Simulation summary

Task: estimate the v2-sregTM result for W2B (I4/mcm).
Answer: electronic density of states near the Fermi level (within about 0.4 eV) 0.534 states/eV per atom

Task: estimate the vdW-DF2 result for ScHf2Fe9 (R-3m) (-1.5% uniaxial strain along [0001]).
Answer: electronic density of states near the Fermi level (within about 0.4 eV) 1.161 states/eV per atom, electron spin polarization in an energy window around E_F -12.37 % and largest local spin magnetic moment μ_spin 1.627 μ_B

Q: What does r²SCAN give for Ni6Cu5Al (Immm)?
A: The electronic density of states near the Fermi level (within about 0.4 eV) is 1.025 states/eV per atom.